r2SCAN+rVV10 run on trigonal Zn₅Te₄Se (space group P3m1) finished: volume of the conventional unit cell = 539.6 Å³, number of formula units Z = 2, volume per atom = 26.98 Å³
MACE-MPA-0 (machine-learned potential) run on layered LiCoO2 (space group R-3m) finished: unit cell volume (hexagonal axes) = 102.0 Å³, number of formula units Z = 3
PBEsol run on tetragonal HfZrGeO₆ (space group I4mm) finished: unit cell volume (Z = 2) = 184.6 Å³
HSE06 run on monoclinic SrMgF₄ (space group P2₁) finished: unit-cell volume = 967.7 Å³, number of formula units Z = 12
r2SCAN run on tetragonal MgGa₂Se₄ (space group I4̄2m) finished: volume of the unit cell (14 atoms) = 354.0 Å³, volume per atom = 25.28 Å³
vdW-DF-cx run on Li4Pt3AuH4 (space group P4/mmm) finished: unit cell volume (12 atoms) = 118.9 Å³, volume per atom = 9.910 Å³
SevenNet-0 (machine-learned potential) run on orthorhombic HfNiGe₂ (space group Pmn2₁) finished: unit cell volume (Z = 2) = 130.3 Å³
PBEsol run on Al2In2NPAs2 (space group C2) finished: unit cell volume = 669.9 Å³, number of formula units Z = 4
PBEsol run on Mn6CuAlC2 (space group P4/mmm) finished: cell volume V (10 atoms) = 107.0 Å³
r2SCAN run on tetragonal WRh₂Zn (space group P4/mmm) finished: cell volume = 55.96 Å³, number of atoms in the cell = 4
HSE06+D3(BJ) run on monoclinic Y₃ScS₆ (space group Cm) finished: unit cell volume = 459.9 Å³, number of formula units Z = 2
r2SCAN run on orthorhombic BeMg₂SeTe₂ (space group Imm2) finished: cell volume (12 atoms) = 327.6 Å³
r2SCAN run on tetragonal Li₂HgGeO₄ (space group I4̄2m) finished: unit cell volume = 188.0 Å³, number of formula units Z = 2
MACE-MPA-0 (machine-learned potential) run on alpha-Sn finished: unit cell volume (8 atoms) = 286.4 Å³, volume per atom = 35.80 Å³
r2SCAN run on Rb3CdPb4 (space group Pmmn) finished: unit-cell volume = 684.8 Å³, number of formula units Z = 2
r2SCAN+rVV10 run on rhombohedral Cs₂SrSb₄O₁₂ (space group R3̄) finished: cell volume (hexagonal axes) = 958.2 Å³, number of formula units Z = 3
r2SCAN run on cubic Hf₆InSn (space group Pm3̄) finished: unit cell volume = 173.0 Å³, number of atoms in the cell = 8
HSE06 run on tetragonal W₅Mo (space group P4/mmm) finished: unit-cell volume = 94.53 Å³, number of atoms in the cell = 6
PBEsol run on beta-tin-type InSb (space group I4̄m2) finished: volume of the unit cell (Z = 2) = 107.1 Å³
HSE06 run on LiBaAs (space group P4/nmm) finished: volume of the unit cell (Z = 2) = 157.0 Å³
HISS run on rhombohedral CsRhS₂ (space group R3̄m) finished: volume of the unit cell (hexagonal axes) = 263.9 Å³, number of formula units Z = 3, volume per atom = 21.99 Å³
r2SCAN run on triclinic Ti₂Ta₄Nb₅ (space group P1̄) finished: cell volume V = 196.4 Å³, number of atoms in the cell = 11
PBE run on Cd4SnSe4Te (space group R3m) finished: volume of the conventional unit cell (hexagonal axes) = 760.2 Å³, number of atoms in the cell = 30, volume per atom = 25.34 Å³
EAM (force field) run on cubic MgZrPdAg (space group F4̄3m) finished: unit cell volume = 300.6 Å³, number of atoms in the cell = 16, volume per atom = 18.79 Å³